First-principles data

When a 2D form of CoI3 (C2/m, #12) (1 ML) is calculated with PBEsol+DMFT, the largest screened d-shell local moment in the paramagnetic phase is 0.030 μ_B and the max. d-shell μ_inst is 1.285 μ_B.